Computed values

K₂NaYBr₆ (space group P2₁/c) / r2SCAN + spin-orbit coupling / valence spin splitting: 0.00 meV / valence spin splitting coefficient α: 0.00 eV Å / conduction spin splitting: 0.00 meV / conduction spin splitting coefficient α: 0.00 eV Å
R-3m Sb(0001) on P42/nmc ZrO2(101) / r2SCAN+rVV10 (remark: this method failed a lab check: work of separation) / work of separation: 0.357 J/m²